First-principles data

AlMnHf (space group Imma) | r2SCAN | energy above the ground-state hull: 1 meV atom⁻¹ | cohesive energy per atom: 4.78 eV/atom | density of states at the Fermi energy: 0.72 per eV per atom | band-structure Sommerfeld coefficient γ_band: 5.10 mJ/(mol K²) | crystal density: 8.64 g/cm^3 | ΔHf (incl. SOC): -0.393 eV/atom
Mo7Nb9 (space group Pm-3m) | r2SCAN | energy above the ground-state hull: 11 meV atom⁻¹ | cohesive energy per atom: 6.19 eV/atom | density of states at the Fermi energy: 0.61 per eV per atom | band-structure Sommerfeld coefficient γ_band: 22.9 mJ/(mol K²) | crystal density: 9.30 g/cm^3
MgTiZn6 (space group P4/mmm) | r2SCAN | energy above the ground-state hull: 71 meV atom⁻¹ | cohesive energy per atom: 2.01 eV/atom | density of states at the Fermi energy: 0.52 per eV per atom | band-structure Sommerfeld coefficient γ_band: 9.84 mJ/(mol K²) | crystal density: 6.37 g/cm^3
Al5Mn2Nb (space group I4/mmm) | r2SCAN | energy above the ground-state hull: 35 meV atom⁻¹ | cohesive energy per atom: 4.22 eV/atom | density of states at the Fermi energy: 0.41 per eV per atom | band-structure Sommerfeld coefficient γ_band: 7.68 mJ/(mol K²) | crystal density: 4.83 g/cm^3
Bi5GaAu4 (space group C2/m) | r2SCAN+rVV10 | energy above the ground-state hull: 89 meV atom⁻¹ | cohesive energy per atom: 3.06 eV/atom | density of states at the Fermi energy: 0.40 per eV per atom | band-structure Sommerfeld coefficient γ_band: 9.4 mJ/(mol K²) | crystal density: 12.47 g/cm^3 | ΔHf (incl. SOC): 0.053 eV/atom
Ag7NaCl12 (space group Im-3) | r2SCAN | energy above the ground-state hull: 30 meV atom⁻¹ | cohesive energy per atom: 2.55 eV/atom | density of states at the Fermi energy: 0.52 per eV per atom | band-structure Sommerfeld coefficient γ_band: 24.6 mJ/(mol K²) | crystal density: 4.26 g/cm^3
Zn2PdSrGe (space group Imm2) | r2SCAN | energy above the ground-state hull: 114 meV atom⁻¹ | cohesive energy per atom: 3.05 eV/atom | density of states at the Fermi energy: 0.40 per eV per atom | band-structure Sommerfeld coefficient γ_band: 4.70 mJ/(mol K²) | crystal density: 6.63 g/cm^3
Al12CuMg16 (space group Cm) | r2SCAN | energy above the ground-state hull: 22 meV atom⁻¹ | cohesive energy per atom: 2.58 eV/atom | density of states at the Fermi energy: 0.30 per eV per atom | band-structure Sommerfeld coefficient γ_band: 20.3 mJ/(mol K²) | crystal density: 2.30 g/cm^3
InPd3Mg2 (space group P-3m1) | r2SCAN | energy above the ground-state hull: 1 meV atom⁻¹ | cohesive energy per atom: 3.73 eV/atom | density of states at the Fermi energy: 0.34 per eV per atom | band-structure Sommerfeld coefficient γ_band: 4.86 mJ/(mol K²) | crystal density: 8.19 g/cm^3
Rh7Ga5Ba20O44 (space group Pm) | r2SCAN | energy above the ground-state hull: 0.0 meV atom⁻¹ | cohesive energy per atom: 5.13 eV/atom | density of states at the Fermi energy: 0.16 per eV per atom | band-structure Sommerfeld coefficient γ_band: 28.9 mJ/(mol K²) | crystal density: 6.16 g/cm^3
CaLaPtZn (space group Amm2) | r2SCAN | energy above the ground-state hull: 16 meV atom⁻¹ | cohesive energy per atom: 4.06 eV/atom | density of states at the Fermi energy: 0.55 per eV per atom | band-structure Sommerfeld coefficient γ_band: 5.16 mJ/(mol K²) | crystal density: 7.20 g/cm^3 | ΔHf (incl. SOC): -0.748 eV/atom
PtSr3NaO6 (space group R-3c) | r2SCAN | energy above the ground-state hull: 0.0 meV atom⁻¹ | cohesive energy per atom: 4.87 eV/atom | density of states at the Fermi energy: 0.42 per eV per atom | band-structure Sommerfeld coefficient γ_band: 10.9 mJ/(mol K²) | crystal density: 6.20 g/cm^3 | ΔHf (incl. SOC): -2.237 eV/atom